DFT results

rocksalt HfN / r2SCAN / unit cell volume (8 atoms): 91.81 Å³
BaSc2AgZn (I4mm) / LDA / unit cell volume: 245.3 Å³ / number of atoms in the cell: 10
LaAu$_{9}$Bi$_{2}$ (R$\bar{3}$m, No. 166) / r2SCAN / unit cell volume (hexagonal axes, 36 atoms): 767.5 Å³ / volume per atom: 21.32 Å³
GaSnO$_{2}$ (R$\bar{3}$m, No. 166) / r2SCAN / unit cell volume (hexagonal axes): 159.1 Å³ / number of formula units Z: 3
D1a WNi$_{4}$ / PET-OMat-S (machine-learned potential) / unit cell volume (10 atoms): 116.7 Å³
Ge2Bi2Te5 (Cm) / PBEsol / unit cell volume (18 atoms): 561.0 Å³
Sr2O(SO4) (C2/m) / r2SCAN0 / unit cell volume: 488.0 Å³ / number of formula units Z: 4
TaTiRu$_{6}$ (P4/mmm, No. 123) / HISS+SOC / unit cell volume (8 atoms): 111.2 Å³ / volume per atom: 13.90 Å³
L10 NiFe (P4/mmm) / PBE / unit cell volume: 22.95 Å³ / number of atoms in the cell: 2 / volume per atom: 11.48 Å³
Ba$_{3}$HfTiMnO$_{9}$ (P3m1, No. 156) / PBEsol / unit cell volume (15 atoms): 190.6 Å³
Be$_{2}$SbN$_{3}$ (Cmc2$_{1}$, No. 36) / PBEsol+D3(BJ) / unit cell volume (24 atoms): 226.7 Å³
Mn$_{3}$Si (Fm$\bar{3}$m, No. 225) / vdW-DF-cx / unit cell volume (Z = 4): 172.3 Å³
wolframite-type ZnWO$_{4}$ / HSE06 / unit cell volume: 132.5 Å³ / number of formula units Z: 2 / volume per atom: 11.04 Å³
MgV$_{2}$O$_{6}$ (C2/m, No. 12) / HSEsol / unit cell volume (18 atoms): 229.9 Å³
Hg$_{3}$STe$_{2}$ (P6$_{3}$mc, No. 186) / r2SCAN / unit cell volume: 387.5 Å³ / number of atoms in the cell: 12
VGe$_{2}$Sb (R3m, No. 160) / PET-OMat-S (machine-learned potential) / unit cell volume (hexagonal axes, 12 atoms): 241.4 Å³
NaFe$_{3}$O$_{2}$N$_{2}$ (R$\bar{3}$m, No. 166) / r2SCAN / unit cell volume (hexagonal axes, Z = 3): 239.5 Å³ / volume per atom: 9.980 Å³
ScZrTi$_{2}$P$_{2}$ (I4mm, No. 107) / MACE-MPA-0 (machine-learned potential) / unit cell volume (12 atoms): 197.7 Å³ / volume per atom: 16.48 Å³
cubic TiO$_{2}$ (Fm$\bar{3}$m, No. 225) / PET-OMat-S+D3(BJ) (machine-learned potential) / unit cell volume: 111.0 Å³ / number of atoms in the cell: 12
MgY$_{2}$Zn$_{2}$Cd$_{2}$ (C2/m, No. 12) / HSE06 / unit cell volume: 314.9 Å³ / number of formula units Z: 2
CrFe2Ir3 (Cmmm) / r2SCAN / unit cell volume: 320.9 Å³ / number of formula units Z: 4
KTiF$_{5}$ (Imm2, No. 44) / r2SCAN / unit cell volume: 499.8 Å³ / number of atoms in the cell: 28
BiSb$_{3}$Te$_{6}$ (Cm, No. 8) / PET-OMAD-S+D3(BJ) (machine-learned potential) / unit cell volume (Z = 2): 611.2 Å³
Sr$_{5}$SSe$_{4}$ (Immm, No. 71) / SevenNet-0 (machine-learned potential) / unit cell volume: 612.1 Å³ / number of formula units Z: 2